Computed values

r2SCAN run on Sc2ZrCu3 (P4/mmm) finished: highest spin moment in any atom-centred sphere = 0.40 μB
r²SCAN+U run on MgZn2Fe3O8 (R-3m, No. 166) finished: highest spin moment in any atom-centred sphere = 3.88 μB
r²SCAN+U run on Cu(PF6)F (Imma, No. 74) finished: highest spin moment in any atom-centred sphere = 0.80 μB, mean spin splitting ⟨ΔEs⟩ of the filled bands (topmost 1 eV) = 0.030 eV, avg. spin splitting (CBM to CBM + 1 eV) = 0.015 eV, energy of the lowest competing magnetic order relative to the lowest altermagnetic order = 0.0 meV per magnetic atom
r²SCAN+rVV10 run on MnRhSe2 (Pmm2, No. 25) finished: highest spin moment in any atom-centred sphere = 3.51 μB
r²SCAN+rVV10 run on Na2Cu2PuTe4 (C2/m, No. 12) finished: highest spin moment in any atom-centred sphere = 4.72 μB
r²SCAN+U run on BiCrAsO6 (C2, No. 5) finished: highest spin moment in any atom-centred sphere = 1.69 μB
r2SCAN run on Na3U2TiN6 (C2/m, No. 12) finished: highest spin moment in any atom-centred sphere = 0.44 μB
r²SCAN+U run on NiSeO3 (nickel selenite) (Pnma, No. 62) finished: highest spin moment in any atom-centred sphere = 1.71 μB, mean spin splitting ⟨ΔEs⟩ of the filled bands (topmost 1 eV) = 0.022 eV, avg. spin splitting (CBM to CBM + 1 eV) = 0.013 eV, energy of the lowest competing magnetic order relative to the lowest altermagnetic order = 3.1 meV per magnetic atom; vs experiment: ordered moment = 2.11 μB (perovskite, for Ni, 2.3 K, neutron powder diffraction)
r²SCAN+U+rVV10 run on VOCl (Pmmn) finished: highest spin moment in any atom-centred sphere = 1.51 μB; vs experiment: ordered moment = 1.48 μB (orthorhombic, for V, 4 K)
r2SCAN run on Hf2NiPt9 (P4/mmm, No. 123) finished: highest spin moment in any atom-centred sphere = 1.34 μB
r²SCAN+rVV10 run on KPuH2Br8 (P-1, No. 2) finished: highest spin moment in any atom-centred sphere = 3.50 μB
r²SCAN+rVV10 run on RbLiUS3 (Cmcm, No. 63) finished: highest spin moment in any atom-centred sphere = 1.90 μB, energy of the lowest competing magnetic order relative to the lowest altermagnetic order = -16 meV per magnetic atom
r2SCAN run on TaFeIr2 (P4/mmm, No. 123) finished: highest spin moment in any atom-centred sphere = 2.71 μB
r2SCAN run on TiVFe (Cmcm, No. 63) finished: highest spin moment in any atom-centred sphere = 1.59 μB
r2SCAN run on V2WPd (Cmmm, No. 65) finished: highest spin moment in any atom-centred sphere = 1.01 μB
r2SCAN run on ZnAuF6 (P21/c) finished: highest spin moment in any atom-centred sphere = 0.41 μB, energy of the lowest competing magnetic order relative to the lowest altermagnetic order = -3.2 meV per magnetic atom